DFT results

Crystal & Symmetry & Method & Result \\
\hline
HfNbSe3Te & P3m1 & rVV10 & volume of the unit cell 152.7 Å³; number of atoms in the cell 6 \\
Y2Li2MgSn & P-6m2, No. 187 & PBE & cell volume V 146.6 Å³; number of formula units Z 1 \\
AgBeP & P4/nmm, No. 129 & PBE & volume of the unit cell (6 atoms) 87.89 Å³ \\
GdCo9Si2 & I4_1/amd, No. 141 & r2SCAN & unit cell volume (Z = 4) 589.0 Å³ \\
HgZn3Te4 & I-42m, No. 121 & r2SCAN+rVV10 & cell volume V 473.4 Å³; number of atoms in the cell 16 \\
Pb4SSe3 & Pmmm, No. 47 & SCAN & cell volume V (8 atoms) 227.0 Å³ \\
Ta3MoC4 & I4/mmm, No. 139 & HSE06 & cell volume V 172.8 Å³; number of atoms in the cell 16 \\
Ti3Si5C8 & P-4 & LDA & cell volume (16 atoms) 177.8 Å³ \\